DFT results

Calculations on In2TeSe in R3m with PBE+D4 yield a unit-cell volume (hexagonal axes) of 385.3 Å³ and a number of formula units Z of 3.
With SCAN+rVV10, we obtain for rhombohedral Sc2MgSiO6 in R-3 a unit cell volume (hexagonal axes) of 291.9 Å³, a number of formula units Z of 3 and a volume per atom of 9.729 Å³.
With MACE-MPA-0 (machine-learned potential), we obtain for orthorhombic ordered Al0.25In0.75N in Amm2 a unit-cell volume of 244.9 Å³ and a number of atoms in the cell of 16.
Calculations on monoclinic CGeSi10 in Cm with r2SCAN yield a conventional cell volume (Z = 2) of 443.8 Å³ and a volume per atom of 18.49 Å³.
Calculations on Ta2V3W in R-3m with r2SCAN+D3(BJ)-ATM yield a volume of the unit cell (hexagonal axes) of 276.4 Å³, a number of formula units Z of 3 and a volume per atom of 15.36 Å³.
With SevenNet-0 (machine-learned potential), we obtain for trigonal Ga3PSb2 in P3m1 a unit cell volume (6 atoms) of 160.2 Å³.
Calculations on cubic CuAuScMg in F-43m with r2SCAN yield a unit cell volume of 275.5 Å³, a number of formula units Z of 4 and a volume per atom of 17.22 Å³.
Calculations on 6H-SiC in P6_3mc with GFN1-xTB (tight binding) yield a conventional cell volume of 135.4 Å³ and a number of atoms in the cell of 12.
Calculations on monoclinic AuNiSr4 in C2/c with r2SCAN yield a volume of the conventional unit cell (Z = 4) of 845.8 Å³.
With MACE-MPA-0 (machine-learned potential), we obtain for trigonal Cu2Pt4Se3S3 in P3m1 a unit cell volume of 220.6 Å³, a number of formula units Z of 1 and a volume per atom of 18.38 Å³.
Calculations on tetragonal AlCo4Mn2Nb in P4/mmm with r2SCAN yield a unit cell volume (8 atoms) of 98.88 Å³.
With r2SCAN+U+rVV10, we obtain for tetragonal FeCuRb2Cl6 in I4/mmm a cell volume (Z = 2) of 474.4 Å³.
With r2SCAN+U+rVV10, we obtain for rhombohedral SnMnMg2O6 in R-3 a cell volume V (hexagonal axes) of 624.6 Å³ and a number of atoms in the cell of 60.
Calculations on orthorhombic GaIr3La3 in Cmcm with r2SCAN yield a unit cell volume (Z = 4) of 639.2 Å³ and a volume per atom of 22.83 Å³.
With PET-OMat-S (machine-learned potential), we obtain for tetragonal InAgRh2 in P4/mmm a cell volume (4 atoms) of 65.92 Å³.
With r2SCAN, we obtain for monoclinic GaAg2BO4 in Pc a cell volume V (Z = 2) of 181.0 Å³ and a volume per atom of 11.31 Å³.
With r2SCAN, we obtain for orthorhombic Zn2IrEu in Cmcm a cell volume V (Z = 4) of 312.2 Å³.
Calculations on Sr2LaTaO6 in P4/mmm with SevenNet-0 (machine-learned potential) yield a volume of the conventional unit cell of 162.0 Å³, a number of formula units Z of 1 and a volume per atom of 16.20 Å³.
With r2SCAN, we obtain for orthorhombic In3Pt in Immm a unit cell volume of 377.4 Å³ and a number of atoms in the cell of 16.
Calculations on orthorhombic KV2O13I3 in Ima2 with rVV10 yield a cell volume V of 1154 Å³ and a number of atoms in the cell of 76.
With r2SCAN, we obtain for orthorhombic InPd2Ni2Gd in Imm2 a conventional cell volume (12 atoms) of 195.5 Å³.
Calculations on spinel TiCo2O4 in Fd-3m with r2SCAN+rVV10 yield a unit-cell volume (56 atoms) of 589.7 Å³ and a volume per atom of 10.53 Å³.
With PBEsol, we obtain for Ta4Mo3 in R3m a unit cell volume (hexagonal axes, 21 atoms) of 346.6 Å³.
With r2SCAN+rVV10, we obtain for monoclinic TaSiICl7 in Pm a cell volume V (20 atoms) of 589.6 Å³.
With PET-OMat-S (machine-learned potential), we obtain for monoclinic ordered CdGeP0.5As1.5 in C2 a unit cell volume (16 atoms) of 408.5 Å³.
Calculations on defect chalcopyrite Ga2CdTe4 with HSEsol yield a conventional cell volume of 440.3 Å³ and a number of formula units Z of 2.
With r2SCAN, we obtain for monoclinic Fe2F5 in P2/m a cell volume of 79.87 Å³ and a number of formula units Z of 1.
Calculations on rhombohedral ReBaO3Cl3 in R3 with r2SCAN+rVV10 yield a unit cell volume (hexagonal axes) of 541.4 Å³, a number of atoms in the cell of 24 and a volume per atom of 22.56 Å³.
Calculations on tetragonal K2AsF5 in I4mm with rSCAN yield a unit cell volume (Z = 2) of 265.3 Å³.
With r2SCAN+rVV10, we obtain for orthorhombic Ca2Si in Pnma a conventional cell volume of 326.9 Å³, a number of formula units Z of 4 and a volume per atom of 27.24 Å³.
Calculations on C14H14F2N2OZn in P-1 with HSE06+D3 yield a unit cell volume of 647.2 Å³, a number of atoms in the cell of 68 and a volume per atom of 9.517 Å³.
Calculations on rock-salt LaSe in Fm-3m with PBEsol yield a cell volume V (Z = 4) of 218.1 Å³.